[r2SCAN] La3Au8Sn3 [Immm]: partial DOS of La 5d states at EF per eV and La atom = 0.61, partial DOS of La 4f states at EF per eV and La atom = 0.11, partial DOS of Au 5d states at EF per eV and Au atom = 0.072, partial DOS of Sn 5s states at EF per eV and Sn atom = 0.055, partial DOS of Sn 5p states at EF per eV and Sn atom = 0.45
[r2SCAN] BaRhIrZn [R3m]: partial DOS of Ba 5d states at EF per eV and Ba atom = 0.15, partial DOS of Rh 4d states at EF per eV and Rh atom = 1.27, partial DOS of Ir 5d states at EF per eV and Ir atom = 1.28, partial DOS of Zn 3d states at EF per eV and Zn atom = 0.016
[r2SCAN] Ag5Au5Al2 [C2/m]: partial DOS of Ag 4d states at EF per eV and Ag atom = 0.046, partial DOS of Au 5d states at EF per eV and Au atom = 0.076, partial DOS of Al 3p states at EF per eV and Al atom = 0.39
[r2SCAN] Ru2PtGa4 [I4/mmm]: partial DOS of Ru 4d states at EF per eV and Ru atom = 0.67, partial DOS of Pt 5d states at EF per eV and Pt atom = 0.31, partial DOS of Ga 4s states at EF per eV and Ga atom = 0.054, partial DOS of Ga 4p states at EF per eV and Ga atom = 0.24
[r2SCAN] BaCoAs2 [Fmm2]: partial DOS of Ba 5d states at EF per eV and Ba atom = 0.26, partial DOS of Co 3d states at EF per eV and Co atom = 0.76, partial DOS of As 4s states at EF per eV and As atom = 0.008, partial DOS of As 4p states at EF per eV and As atom = 0.23
[r2SCAN] BaRh3Si2 [P6/mmm]: partial DOS of Ba 5d states at EF per eV and Ba atom = 0.091, partial DOS of Rh 4d states at EF per eV and Rh atom = 0.28, partial DOS of Si 3p states at EF per eV and Si atom = 0.21
[r2SCAN] Mg3Zn11 [Immm]: partial DOS of Zn 3d states at EF per eV and Zn atom = 0.005
[r2SCAN] Tl3AlCr2Se6 [C2/m]: partial DOS of Tl 6s states at EF per eV and Tl atom = 0.008, partial DOS of Tl 6p states at EF per eV and Tl atom = 0.046, partial DOS of Al 3p states at EF per eV and Al atom = 0.002, partial DOS of Cr 3d states at EF per eV and Cr atom = 0.075, partial DOS of Se 4p states at EF per eV and Se atom = 0.029